First-principles data

C6H4FeN3O4S in P-1, no. 2 by r²SCAN+rVV10 → formation energy -0.10 eV per atom
Nb5W4Co in P4/mmm, no. 123, -3% biaxial strain parallel to (100) by DFT (PBEsol) (remark: not the ground state; doubtful) → volume 15.5 Å³ per atom
Rb2LiAuH4 in Fddd, no. 70 by hybrid DFT (HSE06) → calculated least direct gap 2.95 eV, calculated band gap with spin-orbit coupling 2.93 eV, calculated least direct gap with spin-orbit coupling 2.93 eV
Tl2Cr2AsS6 in C2/m, no. 12 by DFT (r2SCAN) → distance to the next valence band of its spin 0.00 eV
Mg3CdTe4 in P-43m, no. 215 by r²SCAN+rVV10 → static dielectric constant 7.9
CaYMg6 in Amm2 by DFT (r2SCAN) → width of hyperbolic range 0.00 eV, mean interband ε2 from 800 to 2500 nm 42
IrAsTe in P213, neutral Ir-on-Te antisite, 48-atom cell by DFT (PBEsol) → net spin moment of the cell 1 μB, largest spin moment on one atom 0.374 μB
HfZr3S8 in R-3m, no. 166 by r²SCAN + spin-orbit coupling (remark: The undoped crystal's own electrons and holes change the coefficient by 10 μV/K or more up to 10¹⁸ per cm³ at 900 K, and the second set's often at heavier doping and lower temperature too. Those values hang on the gap, and on giving electrons and holes the same relaxation time. r2SCAN usually makes a gap too narrow. HSE06 gives these bands a gap of 1.60 eV) → undoped Seebeck coefficient (a, 600 K) -569 μV/K, undoped Seebeck coefficient (a, 900 K) -337 μV/K, undoped Seebeck coefficient (c, 600 K) 370 μV/K, undoped Seebeck coefficient (c, 900 K) 235 μV/K
BaW2TeO9 in P2_1, no. 4, K on the Ba site by hybrid DFT (HSE06) → transition level above valence band (+1/-1) 0.95 eV, transition level below conduction band (+1/-1) 3.66 eV
Co2Pt4CuAu in P4mm, no. 99 by DFT (r2SCAN) → site moments (Cu) 0.03 μB
iron iodate (Fe(IO3)3) in P6_3, no. 173, temperature: 600 K by DFT (r2SCAN) → lattice thermal conductivity (a) 1.0 W/(m K), lattice thermal conductivity (b) 1.0 W/(m K), lattice thermal conductivity (c) 0.83 W/(m K)
HfTa5Mo6 in Immm, no. 71, (100) face by r²SCAN+rVV10 → work function 4.73 eV
Sc6Zr2O in C2/m, no. 12, (001) face, terminated by a half-occupied layer of O, with 2 Sc beneath by DFT (r2SCAN) → tensile surface stress averaged over directions -0.6 N/m
BaYCuSe3 in Cmcm, at 300 K by r²SCAN+rVV10 → median free path (heat carriers) 19 nm, median speed (heat carriers) 1.9 km/s, median lifetime (heat carriers) 11 ps
Zn3Be2S5 in Cm by DFT (r2SCAN) → volume 17.4 Å³ per atom
Sm3GaC in Pm-3m, no. 221 by DFT (r2SCAN) → colour CIELAB (L*) 75, colour CIELAB (a*) 4, colour CIELAB (b*) -5, colour CIELAB (C*) 6
KCrSn2Cl8 in P-1, no. 2 by r²SCAN+U+rVV10 shifted to the HSE06 gap → refractive index at 589 nm (at 42° from a) 2.01, refractive index at 589 nm (at 15° from c) 2.05, refractive index at 589 nm (at 48° from b) 2.11
FeNi4 in I4/m, no. 87 by r²SCAN + spin-orbit coupling → spin magnetisation 1.26 T; vs experiment: FeNi4 (cubic, Fm-3m): saturation magnetisation 1 T (298 K)
RbC2N3 in P2_1/c, no. 14 by r²SCAN + spin-orbit coupling → r2SCAN gap with the coupling 4.14 eV
inverse spinel magnesium orthostannate in Imma, no. 74, Al on the Sn site, under the most favorable growth conditions for the defect by r²SCAN with HSE06 band edges (remark: further charges may be stable) → formation energy with Fermi level at valence band top (charge 0) 1.50 eV, formation energy with Fermi level at valence band top (charge -1) 3.51 eV
Ni2AuAl in Pmmn, no. 59 by DFT (r2SCAN) → permittivity at 633 nm (ε1) -4.0, permittivity at 633 nm (ε2) 18
tetragonal strontium titanium oxide, holes in the valence band by HSE06 + spin-orbit coupling → Seebeck coefficient at 600 K (doping 1e+18 per cm³) 802 μV/K, Seebeck coefficient at 600 K (doping 1e+19 per cm³) 604 μV/K, Seebeck coefficient at 600 K (doping 1e+20 per cm³) 406 μV/K, Seebeck coefficient at 600 K (doping 1e+21 per cm³) 214 μV/K
V2TiSi2C5 in P3m1, no. 156, +1% biaxial strain parallel to (0001) by DFT (r2SCAN) (remark: doubtful: the average over energy may be far from the value at the Fermi level itself, and can even change the other way) → density of states within about 0.2 eV of the Fermi level 0.414 states/eV per atom
CaAgSeCl in R-3m by TM (remark: doubtful: it includes the strain energy of another functional's geometry) → formation energy -1.45 eV per atom
KNa2Tl3F6 in C2/m, no. 12 by DFT (r2SCAN) → electron density of states mass 2.7 m_e, effective density of conduction states at 300 K 1.1e+20 per cm³, distance to the next conduction band 0.39 eV, hole mass 4.1 m_e, hole density of states mass 7.1 m_e, effective density of valence states at 300 K 4.7e+20 per cm³
La5CoRe3O16 in P-1, no. 2 by r²SCAN+U → hole mass (at 11° from c) 4.5 m_e, hole mass (at 21° from [1−10]) 10 m_e, hole mass (at 21° from [110]) 17 m_e
Pt2IrO6 in C2/m, at 300 K by r²SCAN+rVV10 → frequency below which heat is carried in 100 nm grains (50%) 135 cm-1, frequency below which heat is carried in 100 nm grains (90%) 227 cm-1
Mo5O12 in Pbcn, no. 60 by r²SCAN+U → magnetic moment 0.00 μB per atom
Nb5NiRu6 in Immm by DFT (r2SCAN) → volume 15.3 Å³ per atom
NaTlPaCl6 in P-31c, no. 163 by r²SCAN+rVV10 → mean Bader charge (Na) 0.88 e, mean Bader charge (Tl) 0.80 e, mean Bader charge (Pa) 2.50 e, mean Bader charge (Cl) -0.70 e
MnTi2O4 in I4_1/a, no. 88, (001) face, terminated by a half-occupied layer of Mn, with 2 O beneath, from the bulk band edges by r²SCAN+U → surface electron affinity 3.36 eV
Ba3MgSb2O9 in P-3m1, no. 164 by DFT (r2SCAN) → bulk over shear modulus 1.50, longitudinal sound speed 6.17 km/s, transverse sound speed 3.67 km/s, mean sound speed 4.06 km/s, Debye temperature 506 K, minimum lattice thermal conductivity 1.3 W/(m K)